Computed values

DFT (r2SCAN) gives the BeTe(001)–Pt2Ge interface an interface energy per unit area of 0.623 J m-2.